Computed values

## amorphous Sb35Se65
r²SCAN+rVV10 results
vibrational specific heat (harmonic, T = 500 K): 0.262 kJ/(kg K)
vibrational specific heat (harmonic, T = 600 K): 0.263 kJ/(kg K)

## amorphous Si65N18O9C8 at 2.671 g/cm³
r²SCAN+rVV10 results
remark: a learned potential made the glass
vibrational specific heat (harmonic, T = 100 K): 0.235 kJ/(kg K)
vibrational specific heat (harmonic, T = 150 K): 0.400 kJ/(kg K)
vibrational specific heat (harmonic, T = 200 K): 0.536 kJ/(kg K)
vibrational specific heat (harmonic, T = 250 K): 0.642 kJ/(kg K)
vibrational specific heat (harmonic, T = 300 K): 0.725 kJ/(kg K)
vibrational specific heat (harmonic, T = 400 K): 0.839 kJ/(kg K)

## glassy Fe₀.₆₅Zr₀.₁₅B₀.₁₁C₀.₀₉
r²SCAN results
remark: a learned potential made the glass
vibrational specific heat (harmonic, T = 500 K): 0.454 kJ/(kg K)
vibrational specific heat (harmonic, T = 600 K): 0.462 kJ/(kg K)

## Sn₀.₅Zn₀.₃₄Al₀.₁₆O₁.₅₈ glass
r²SCAN+rVV10 results
remark: a learned potential made the glass
vibrational specific heat (harmonic, T = 100 K): 0.180 kJ/(kg K)
vibrational specific heat (harmonic, T = 150 K): 0.269 kJ/(kg K)
vibrational specific heat (harmonic, T = 200 K): 0.340 kJ/(kg K)
vibrational specific heat (harmonic, T = 250 K): 0.394 kJ/(kg K)
vibrational specific heat (harmonic, T = 300 K): 0.434 kJ/(kg K)
vibrational specific heat (harmonic, T = 400 K): 0.485 kJ/(kg K)

## glassy Co₀.₈₂Ta₀.₁₈
r²SCAN results
remark: a learned potential made the glass; some cells are partly ordered
vibrational specific heat (harmonic, T = 500 K): 0.300 kJ/(kg K)
vibrational specific heat (harmonic, T = 600 K): 0.303 kJ/(kg K)

## amorphous Si68C22O10 at 2.239 g/cm³
r²SCAN+rVV10 results
remark: a learned potential made the glass
vibrational specific heat (harmonic, T = 500 K): 0.925 kJ/(kg K)
vibrational specific heat (harmonic, T = 600 K): 0.964 kJ/(kg K)

## aluminum boron silicon oxynitride glass (B/(Al+B+Si) = 0.34, Si/(Al+B+Si) = 0.19, N/(N+O) = 0.05)
r²SCAN+rVV10 results
remark: a learned potential made the glass
vibrational specific heat (harmonic, T = 100 K): 0.259 kJ/(kg K)
vibrational specific heat (harmonic, T = 150 K): 0.426 kJ/(kg K)
vibrational specific heat (harmonic, T = 200 K): 0.573 kJ/(kg K)
vibrational specific heat (harmonic, T = 250 K): 0.698 kJ/(kg K)
vibrational specific heat (harmonic, T = 300 K): 0.802 kJ/(kg K)
vibrational specific heat (harmonic, T = 400 K): 0.959 kJ/(kg K)

## amorphous As10In6Te76Se8
r²SCAN+rVV10 results
remark: a learned potential made the glass
vibrational specific heat (harmonic, T = 500 K): 0.210 kJ/(kg K)
vibrational specific heat (harmonic, T = 600 K): 0.211 kJ/(kg K)

## amorphous Si70Ca24Al6 oxynitride with 68% N
r²SCAN+rVV10 results
remark: a learned potential made the glass
vibrational specific heat (harmonic, T = 500 K): 0.920 kJ/(kg K)
vibrational specific heat (harmonic, T = 600 K): 0.978 kJ/(kg K)

## amorphous Sb8Se92
r²SCAN+rVV10 results
remark: a learned potential made the glass
vibrational specific heat (harmonic, T = 100 K): 0.224 kJ/(kg K)
vibrational specific heat (harmonic, T = 150 K): 0.259 kJ/(kg K)
vibrational specific heat (harmonic, T = 200 K): 0.276 kJ/(kg K)
vibrational specific heat (harmonic, T = 250 K): 0.285 kJ/(kg K)
vibrational specific heat (harmonic, T = 300 K): 0.290 kJ/(kg K)
vibrational specific heat (harmonic, T = 400 K): 0.295 kJ/(kg K)

## amorphous Si58Ca42 oxynitride with 18% N
r²SCAN+rVV10 results
remark: a learned potential made the glass
vibrational specific heat (harmonic, T = 500 K): 0.906 kJ/(kg K)
vibrational specific heat (harmonic, T = 600 K): 0.954 kJ/(kg K)

## Ge₀.₂Si₀.₃Te₀.₁₉Se₀.₃₁ glass
r²SCAN+rVV10 results
remark: a learned potential made the glass
vibrational specific heat (harmonic, T = 100 K): 0.210 kJ/(kg K)
vibrational specific heat (harmonic, T = 150 K): 0.258 kJ/(kg K)
vibrational specific heat (harmonic, T = 200 K): 0.287 kJ/(kg K)
vibrational specific heat (harmonic, T = 250 K): 0.305 kJ/(kg K)
vibrational specific heat (harmonic, T = 300 K): 0.316 kJ/(kg K)
vibrational specific heat (harmonic, T = 400 K): 0.329 kJ/(kg K)

## Si₀.₇₄Y₀.₂₆O₁.₈₇ glass
r²SCAN+rVV10 results
remark: a learned potential made the glass
vibrational specific heat (harmonic, T = 100 K): 0.237 kJ/(kg K)
vibrational specific heat (harmonic, T = 150 K): 0.364 kJ/(kg K)
vibrational specific heat (harmonic, T = 200 K): 0.466 kJ/(kg K)
vibrational specific heat (harmonic, T = 250 K): 0.550 kJ/(kg K)
vibrational specific heat (harmonic, T = 300 K): 0.618 kJ/(kg K)
vibrational specific heat (harmonic, T = 400 K): 0.720 kJ/(kg K)

## amorphous Co74B14Si7Ti5
r²SCAN results
remark: a learned potential made the glass
vibrational specific heat (harmonic, T = 100 K): 0.231 kJ/(kg K)
vibrational specific heat (harmonic, T = 150 K): 0.327 kJ/(kg K)
vibrational specific heat (harmonic, T = 200 K): 0.383 kJ/(kg K)
vibrational specific heat (harmonic, T = 250 K): 0.417 kJ/(kg K)
vibrational specific heat (harmonic, T = 300 K): 0.439 kJ/(kg K)
vibrational specific heat (harmonic, T = 400 K): 0.465 kJ/(kg K)

## As₀.₃₈Te₀.₆₂ glass
r²SCAN+rVV10 results
remark: a learned potential made the glass
vibrational specific heat (harmonic, T = 500 K): 0.229 kJ/(kg K)
vibrational specific heat (harmonic, T = 600 K): 0.230 kJ/(kg K)

## amorphous Ge85Al10La5 oxide
r²SCAN+rVV10 results
remark: a learned potential made the glass
vibrational specific heat (harmonic, T = 500 K): 0.611 kJ/(kg K)
vibrational specific heat (harmonic, T = 600 K): 0.638 kJ/(kg K)

## amorphous Ge24As12Te64
r²SCAN+rVV10 results
remark: a learned potential made the glass
vibrational specific heat (harmonic, T = 100 K): 0.181 kJ/(kg K)
vibrational specific heat (harmonic, T = 150 K): 0.205 kJ/(kg K)
vibrational specific heat (harmonic, T = 200 K): 0.215 kJ/(kg K)
vibrational specific heat (harmonic, T = 250 K): 0.220 kJ/(kg K)
vibrational specific heat (harmonic, T = 300 K): 0.224 kJ/(kg K)
vibrational specific heat (harmonic, T = 400 K): 0.227 kJ/(kg K)

## Ge₀.₁₈Sb₀.₄₅Se₀.₀₆S₀.₃₁ glass
r²SCAN+rVV10 results
remark: a learned potential made the glass
vibrational specific heat (harmonic, T = 500 K): 0.295 kJ/(kg K)
vibrational specific heat (harmonic, T = 600 K): 0.297 kJ/(kg K)

## amorphous Si72Li28 oxide
r²SCAN+rVV10 results
remark: a learned potential made the glass
vibrational specific heat (harmonic, T = 500 K): 1.08 kJ/(kg K)
vibrational specific heat (harmonic, T = 600 K): 1.15 kJ/(kg K)

## Zr₀.₅₈Al₀.₄₂O₁.₇₉ glass
r²SCAN+rVV10 results
remark: a learned potential made the glass
vibrational specific heat (harmonic, T = 100 K): 0.186 kJ/(kg K)
vibrational specific heat (harmonic, T = 150 K): 0.306 kJ/(kg K)
vibrational specific heat (harmonic, T = 200 K): 0.404 kJ/(kg K)
vibrational specific heat (harmonic, T = 250 K): 0.479 kJ/(kg K)
vibrational specific heat (harmonic, T = 300 K): 0.536 kJ/(kg K)
vibrational specific heat (harmonic, T = 400 K): 0.610 kJ/(kg K)

## As₀.₀₅Se₀.₆₈S₀.₂₇ glass
r²SCAN+rVV10 results
remark: a learned potential made the glass
vibrational specific heat (harmonic, T = 100 K): 0.252 kJ/(kg K)
vibrational specific heat (harmonic, T = 150 K): 0.301 kJ/(kg K)
vibrational specific heat (harmonic, T = 200 K): 0.327 kJ/(kg K)
vibrational specific heat (harmonic, T = 250 K): 0.343 kJ/(kg K)
vibrational specific heat (harmonic, T = 300 K): 0.352 kJ/(kg K)
vibrational specific heat (harmonic, T = 400 K): 0.362 kJ/(kg K)

## amorphous Mo54B30Ti10W6
r²SCAN results
remark: a learned potential made the glass
vibrational specific heat (harmonic, T = 100 K): 0.154 kJ/(kg K)
vibrational specific heat (harmonic, T = 150 K): 0.212 kJ/(kg K)
vibrational specific heat (harmonic, T = 200 K): 0.250 kJ/(kg K)
vibrational specific heat (harmonic, T = 250 K): 0.276 kJ/(kg K)
vibrational specific heat (harmonic, T = 300 K): 0.293 kJ/(kg K)
vibrational specific heat (harmonic, T = 400 K): 0.315 kJ/(kg K)

## Si₀.₇₇B₀.₂₃O₁.₈₉ glass
r²SCAN+rVV10 results
remark: a learned potential made the glass
vibrational specific heat (harmonic, T = 500 K): 1.01 kJ/(kg K)
vibrational specific heat (harmonic, T = 600 K): 1.08 kJ/(kg K)

## glassy Fe₀.₅₅Co₀.₃₄Ta₀.₁₁
r²SCAN results
remark: a learned potential made the glass; some cells are partly ordered
vibrational specific heat (harmonic, T = 100 K): 0.198 kJ/(kg K)
vibrational specific heat (harmonic, T = 150 K): 0.264 kJ/(kg K)
vibrational specific heat (harmonic, T = 200 K): 0.297 kJ/(kg K)
vibrational specific heat (harmonic, T = 250 K): 0.315 kJ/(kg K)
vibrational specific heat (harmonic, T = 300 K): 0.325 kJ/(kg K)
vibrational specific heat (harmonic, T = 400 K): 0.336 kJ/(kg K)